Calculated properties

| formula | space group | case | method | remark | result |
|---|---|---|---|---|---|
| IrPd2Pt3 | #12 | - | r²SCAN | - | unscreened plasma energy of free electrons 4.95 eV; least unscreened plasma energy over polarisations 4.24 eV; plasmonic quality −ε1/ε2 at 633 nm 1.2; sunlight absorbed by an opaque piece 19 %; daylight through a 10 nm film 16 %; width of hyperbolic range 0.00 eV |
| Mg4Zn | #87 | - | r²SCAN | - | shear modulus 11.9 GPa; Young's modulus 32.7 GPa; Poisson ratio 0.37; density 2.63 g/cm³; hydrostatic bulk modulus 42.9 GPa; universal anisotropy index 42 |
| cubic lanthanum aluminium oxide | - | holes in the valence band | r2SCAN+SOC | - | Seebeck coefficient at 300 K (doping 1e+18 per cm³) 741 μV/K; Seebeck coefficient at 300 K (doping 1e+19 per cm³) 543 μV/K; Seebeck coefficient at 300 K (doping 1e+20 per cm³) 346 μV/K; Seebeck coefficient at 300 K (doping 1e+21 per cm³) 159 μV/K |
| MgVP2O7 | #2 | - | r2SCAN+U | - | effective density of valence states at 300 K 1e+21 per cm³; distance to the next valence band of its spin 0.00 eV |
| SrCaIr2 | #38 | - | r²SCAN | - | quadrupole coupling size (Ca) 2.15 MHz; highest NQR line (Ca) 0.453 MHz |
| MoMnP (112) | #62 | - | r²SCAN | - | work function 4.24 eV |
| MnGaAlSe4 | I-4 | at 300 K | r2SCAN+rVV10 | - | lattice thermal conductivity (a) 5.4 W/(m K); lattice thermal conductivity (b) 5.4 W/(m K); lattice thermal conductivity (c) 7.6 W/(m K) |
| Mg2ZrRh3 | #164 | - | r²SCAN | - | resistivity times mean free path along worst axis 19.3 ×10⁻¹⁶ Ω m² |
| LiMg2InSe4 | #31 | Li-on-Mg antisite (Li(Mg)) | DD-RSH-CAM | - | transition level above valence band (+1/-1) 1.03 eV; transition level below conduction band (+1/-1) 2.88 eV |
| BaPdN | #131 | - | r²SCAN | - | unscreened plasma energy of free electrons 3.81 eV; least unscreened plasma energy over polarisations 1.00 eV; lowest plasmon 20.39 eV; sunlight absorbed by an opaque piece 58 %; daylight through a 10 nm film 68 %; width of hyperbolic range 0.77 eV |
| Nb2CrRu | #225 | - | PBEsol | - | density of states within about 0.2 eV of the Fermi level 0.492 states/eV per atom |
| AgMgGaSe3 | #8 | electron transport | r2SCAN+SOC | The undoped crystal's own electrons and holes change the coefficient by 10 μV/K or more up to 10¹⁸ per cm³ at 900 K, and the second set's often at heavier doping and lower temperature too. Those values hang on the gap, and on giving electrons and holes the same relaxation time. r2SCAN usually makes a gap too narrow. HSE06 gives these bands a gap of 1.30 eV | Seebeck coefficient at 900 K (doping 1e+18 per cm³) -372 μV/K; Seebeck coefficient at 900 K (doping 1e+19 per cm³) -229 μV/K; Seebeck coefficient at 900 K (doping 1e+20 per cm³) -109 μV/K |
| Ni3Sb contact to BP(001) | - | - | r²SCAN | - | interface energy 0.59 J/m² |
| glaserite-type rubidium lutetium double phosphate | - | - | HSE06 | - | computed band gap 6.55 eV |
| SrRhPdGe2 | #129 | - | r²SCAN | - | field gradient Vzz (Sr) 0.17 ×10²¹ V/m²; field gradient's asymmetry (Sr) 0.00; quadrupole coupling size (Sr) 1.25 MHz; highest NQR line (Sr) 0.209 MHz; field gradient Vzz (Rh) 1.07 ×10²¹ V/m²; field gradient's asymmetry (Rh) 0.00 |
| Cu3NiTe8 | #148 | - | r²SCAN | - | volume 23.9 Å³ per atom |